crystal & space group & method & result \\
\hline
ScNiSi & Pnma & DFT-r2SCAN & electric field gradient V_zz at Sc -0.82 ×10²¹ V/m²; η of the EFG at Sc 0.54; size of the Sc NMR quadrupolar coupling C_Q 4.38 MHz; highest Sc NQR frequency 0.910 MHz; electric field gradient V_zz at Ni 2.33 ×10²¹ V/m²; η of the EFG at Ni 0.81 \\
Rh2S3 & R-3, No. 148 & DFT-r2SCAN & electric field gradient V_zz at S 5.01 ×10²¹ V/m²; η of the EFG at S 0.09; size of the S NMR quadrupolar coupling C_Q 8.41 MHz; highest S NQR frequency 4.21 MHz \\
Zr5Sn & Cmmm, No. 65 & DFT-r2SCAN & electric field gradient V_zz at Sn 2.23 ×10²¹ V/m²; η of the EFG at Sn 0.25 \\
ThCr2Si2-type PrCo2Si2 & - & DFT-r2SCAN & electric field gradient V_zz at Co -3.16 ×10²¹ V/m²; η of the EFG at Co 0.65; size of the Co NMR quadrupolar coupling C_Q 32.1 MHz; highest Co NQR frequency 6.57 MHz; electric field gradient V_zz at Si 3.31 ×10²¹ V/m²; η of the EFG at Si 0.09 \\
CsAgCl4 & C2/c, No. 15 & r²SCAN+rVV10 & electric field gradient V_zz at Cs 3.02 ×10²¹ V/m²; η of the EFG at Cs 0.07; size of the Cs NMR quadrupolar coupling C_Q 0.250 MHz; highest Cs NQR frequency 0.054 MHz; electric field gradient V_zz at Ag -8.25 ×10²¹ V/m²; η of the EFG at Ag 0.11 \\
KSnBrF2 & P21/m, No. 11 & r²SCAN+rVV10 & electric field gradient V_zz at K 1.79 ×10²¹ V/m²; η of the EFG at K 0.45; size of the K NMR quadrupolar coupling C_Q 2.61 MHz; highest K NQR frequency 1.35 MHz; electric field gradient V_zz at Sn -21.8 ×10²¹ V/m²; η of the EFG at Sn 0.23 \\
BaNi2P2 & I4/mmm, No. 139 & DFT-r2SCAN & electric field gradient V_zz at Ba -6.90 ×10²¹ V/m²; η of the EFG at Ba 0.00; size of the Ba NMR quadrupolar coupling C_Q 39.4 MHz; highest Ba NQR frequency 19.7 MHz; electric field gradient V_zz at Ni 1.16 ×10²¹ V/m²; η of the EFG at Ni 0.00 \\
SmEuCuS3 & Pnma, No. 62 & DFT-r2SCAN & electric field gradient V_zz at Eu -3.49 ×10²¹ V/m²; η of the EFG at Eu 0.34; size of the Eu NMR quadrupolar coupling C_Q 76.3 MHz; highest Eu NQR frequency 22.4 MHz; electric field gradient V_zz at Cu -0.98 ×10²¹ V/m²; η of the EFG at Cu 0.08 \\
Ba2Pd5Ge4 & Fmmm, No. 69 & DFT-r2SCAN & electric field gradient V_zz at Ba 11.5 ×10²¹ V/m²; η of the EFG at Ba 0.63; size of the Ba NMR quadrupolar coupling C_Q 65.8 MHz; highest Ba NQR frequency 35.0 MHz; electric field gradient V_zz at Ge 5.05 ×10²¹ V/m²; η of the EFG at Ge 0.84 \\
Ba4Cd3Tl & I4/mmm, No. 139 & DFT-r2SCAN & electric field gradient V_zz at Ba -1.26 ×10²¹ V/m²; η of the EFG at Ba 0.81; size of the Ba NMR quadrupolar coupling C_Q 7.20 MHz; highest Ba NQR frequency 3.97 MHz; electric field gradient V_zz at Tl -0.70 ×10²¹ V/m²; η of the EFG at Tl 0.00 \\
BaMg2PtGa & I4mm, No. 107 & DFT-r2SCAN & electric field gradient V_zz at Ba 8.54 ×10²¹ V/m²; η of the EFG at Ba 0.00; size of the Ba NMR quadrupolar coupling C_Q 48.7 MHz; highest Ba NQR frequency 24.4 MHz; electric field gradient V_zz at Mg -0.93 ×10²¹ V/m²; η of the EFG at Mg 0.23 \\
K2IrAgH6 & P-3m1, No. 164 & DFT-r2SCAN & electric field gradient V_zz at H 1.15 ×10²¹ V/m²; η of the EFG at H 0.04; size of the H NMR quadrupolar coupling C_Q 0.080 MHz; highest H NQR frequency 0.061 MHz \\
Y2Au6Ga & P-3m1, No. 164 & DFT-r2SCAN & electric field gradient V_zz at Y -3.02 ×10²¹ V/m²; η of the EFG at Y 0.00; electric field gradient V_zz at Ga 0.98 ×10²¹ V/m²; η of the EFG at Ga 0.00; size of the Ga NMR quadrupolar coupling C_Q 4.07 MHz; highest Ga NQR frequency 2.04 MHz \\
CoPtSi4 & P4/mmm, No. 123 & DFT-r2SCAN & electric field gradient V_zz at Co -2.59 ×10²¹ V/m²; η of the EFG at Co 0.00; size of the Co NMR quadrupolar coupling C_Q 26.3 MHz; highest Co NQR frequency 5.64 MHz; electric field gradient V_zz at Si 1.85 ×10²¹ V/m²; η of the EFG at Si 0.94 \\
Hf2Au2Al & Cmmm, No. 65 & DFT-r2SCAN & electric field gradient V_zz at Al 1.59 ×10²¹ V/m²; η of the EFG at Al 0.02 \\
Pd6InBi & P4/mmm, No. 123 & DFT-r2SCAN & electric field gradient V_zz at In 0.35 ×10²¹ V/m²; η of the EFG at In 0.00; size of the In NMR quadrupolar coupling C_Q 6.48 MHz; highest In NQR frequency 1.08 MHz; electric field gradient V_zz at Bi 2.05 ×10²¹ V/m²; η of the EFG at Bi 0.00 \\
RbPb2LaCl8 & Pmmm, No. 47 & r²SCAN+rVV10 & electric field gradient V_zz at Rb 1.53 ×10²¹ V/m²; η of the EFG at Rb 0.02; size of the Rb NMR quadrupolar coupling C_Q 4.94 MHz; highest Rb NQR frequency 2.47 MHz; electric field gradient V_zz at Pb -8.92 ×10²¹ V/m²; η of the EFG at Pb 0.78 \\
C20H10Cl2N2O2 & P-1, No. 2 & r²SCAN+rVV10 & electric field gradient V_zz at O -15.4 ×10²¹ V/m²; η of the EFG at O 0.24; size of the O NMR quadrupolar coupling C_Q 9.56 MHz; highest O NQR frequency 2.84 MHz; electric field gradient V_zz at N -6.38 ×10²¹ V/m²; η of the EFG at N 0.38 \\
Sc2ZnGa8 & P4/mmm, No. 123 & DFT-r2SCAN & electric field gradient V_zz at Sc 0.00 ×10²¹ V/m²; electric field gradient V_zz at Zn 1.67 ×10²¹ V/m²; η of the EFG at Zn 0.00; size of the Zn NMR quadrupolar coupling C_Q 4.91 MHz; highest Zn NQR frequency 1.47 MHz \\
HfRh & Pnma & DFT-r2SCAN & electric field gradient V_zz at Hf 17.9 ×10²¹ V/m²; η of the EFG at Hf 0.06; size of the Hf NMR quadrupolar coupling C_Q 1458 MHz; highest Hf NQR frequency 312 MHz; electric field gradient V_zz at Rh -6.45 ×10²¹ V/m²; η of the EFG at Rh 0.49 \\
Hf2ZrNiPd3As4 & Pm & DFT-r2SCAN & electric field gradient V_zz at Zr -2.58 ×10²¹ V/m²; η of the EFG at Zr 0.31; size of the Zr NMR quadrupolar coupling C_Q 11.0 MHz; highest Zr NQR frequency 3.23 MHz; electric field gradient V_zz at Ni 1.27 ×10²¹ V/m²; η of the EFG at Ni 0.13 \\
Mg5AuZn2 & I4/mcm, No. 140 & DFT-r2SCAN & electric field gradient V_zz at Zn -4.10 ×10²¹ V/m²; η of the EFG at Zn 0.11; size of the Zn NMR quadrupolar coupling C_Q 12.1 MHz; highest Zn NQR frequency 3.61 MHz \\
YPd2Al2 & I4/mmm, No. 139 & DFT-r2SCAN & electric field gradient V_zz at Al -0.75 ×10²¹ V/m²; η of the EFG at Al 0.00; size of the Al NMR quadrupolar coupling C_Q 2.65 MHz; highest Al NQR frequency 0.795 MHz \\
CsLiZn2Cl6 & C2/c, No. 15 & r²SCAN+rVV10 & electric field gradient V_zz at Cs 2.42 ×10²¹ V/m²; η of the EFG at Cs 0.57; size of the Cs NMR quadrupolar coupling C_Q 0.201 MHz; highest Cs NQR frequency 0.042 MHz; electric field gradient V_zz at Li 0.119 ×10²¹ V/m²; η of the EFG at Li 0.93 \\
ZrIn2 & Cmmm, No. 65 & DFT-r2SCAN & electric field gradient V_zz at Zr 3.00 ×10²¹ V/m²; η of the EFG at Zr 0.60; size of the Zr NMR quadrupolar coupling C_Q 12.8 MHz; highest Zr NQR frequency 3.61 MHz \\
FePd6Au5 & Cmmm, No. 65 & DFT-r2SCAN & electric field gradient V_zz at Fe -1.78 ×10²¹ V/m²; η of the EFG at Fe 0.85 \\
Nb2VIn & P4/mmm, No. 123 & DFT-r2SCAN & electric field gradient V_zz at Nb -0.66 ×10²¹ V/m²; η of the EFG at Nb 0.00; size of the Nb NMR quadrupolar coupling C_Q 5.11 MHz; highest Nb NQR frequency 0.852 MHz; electric field gradient V_zz at V 4.63 ×10²¹ V/m²; η of the EFG at V 0.00 \\
BaCaCuO3 & C2/m & r²SCAN+U & electric field gradient V_zz at Ba -12.8 ×10²¹ V/m²; η of the EFG at Ba 0.11; size of the Ba NMR quadrupolar coupling C_Q 73.0 MHz; highest Ba NQR frequency 36.6 MHz; electric field gradient V_zz at Ca -0.79 ×10²¹ V/m²; η of the EFG at Ca 0.44 \\
Y2Ge2Bi & P4/mbm & DFT-r2SCAN & electric field gradient V_zz at Y 6.23 ×10²¹ V/m²; η of the EFG at Y 0.21; electric field gradient V_zz at Ge -11.1 ×10²¹ V/m²; η of the EFG at Ge 0.17; size of the Ge NMR quadrupolar coupling C_Q 52.6 MHz; highest Ge NQR frequency 8.75 MHz \\
Hf5ZrCo6 & Immm, No. 71 & DFT-r2SCAN & electric field gradient V_zz at Zr 0.14 ×10²¹ V/m²; η of the EFG at Zr 0.65; size of the Zr NMR quadrupolar coupling C_Q 0.606 MHz; highest Zr NQR frequency 0.170 MHz \\
CuNi3Se6 & R3, No. 146 & DFT-r2SCAN & electric field gradient V_zz at Cu -0.29 ×10²¹ V/m²; η of the EFG at Cu 0.00; size of the Cu NMR quadrupolar coupling C_Q 1.52 MHz; highest Cu NQR frequency 0.761 MHz \\
Ca4Ta2O9 & P63/m, No. 176 & DFT-r2SCAN & electric field gradient V_zz at Ta 25.8 ×10²¹ V/m²; η of the EFG at Ta 0.00; size of the Ta NMR quadrupolar coupling C_Q 1978 MHz; highest Ta NQR frequency 424 MHz \\